First-principles data

Within r²SCAN, monoclinic Bi2MgRhO6 (space group P21/c) is found to have a calculated band-gap energy of 0.0 eV. Within r2SCANh, CsB3O5 (space group P212121) (on the r2SCAN structure) is found to have a calculated band-gap energy of 7.0 eV. As measured, it has an optical gap of 7.42 eV (absorption edge). GeS2 (space group P42/nmc) (at 4 GPa) was studied in rVV10, where its calculated band-gap energy equals 0.9 eV. Experiment gives GeS2 (amorphous) at ambient pressure an optical gap of 3.07 eV. Within GGA-PBEsol, the (001) orthorhombic MgInBr3 surface (space group Pnma) (7.6 Å thick layer) is found to have a calculated band-gap energy of 3.1 eV. tetragonal TiCrMn2 (space group P4/mmm) was studied in r²SCAN, where its calculated band-gap energy equals 0.0 eV. Within GGA-PBEsol, orthorhombic CsAg2Bi (space group Pmmn) (in the CsNa2Bi lattice) is found to have a calculated band-gap energy of 0.0 eV. Within PBE0-1/3, orthorhombic ErSBr (space group Pmmn) is found to have a calculated band-gap energy of 5.0 eV. Within evGW0@r2SCAN, monoclinic Li2Ba2ZrS5 (space group C2/m) ((001) in-plane biaxial strain of +0.5%) is found to have a calculated band-gap energy of 2.5 eV. tetragonal Cs2CaCdP2 (space group P-4m2) was studied in GGA-PBEsol, where its calculated band-gap energy equals 1.1 eV. Within r²SCAN, monoclinic Ba3PdZn3 (space group C2/m) is found to have a calculated band-gap energy of 0.0 eV. cubic ScZr7 (space group Fm-3m) was studied in r²SCAN, where its calculated band-gap energy equals 0.0 eV. Within r²SCAN, tetragonal Cs3RbN6I2 (space group P4) is found to have a calculated band-gap energy of 4.7 eV. Within HSE06, tetragonal Hf2RhAu3 (space group P4mm) (uniaxial [110] strain of +1%) is found to have a calculated band-gap energy of 0.0 eV. rhombohedral ZnNiO2 (space group R3m) (AFM ↑↓↑↓) was studied in GGA-PBEsol, where its calculated band-gap energy equals 0.0 eV. Within HSE06, (SF6)7(AsF6) (space group Im-3m) is found to have a calculated band-gap energy of 0.0 eV. triclinic C14H14N4O4 (space group P-1) ((001) in-plane biaxial strain of +1.5%) was studied in HSE06+D3(BJ), where its calculated band-gap energy equals 3.1 eV.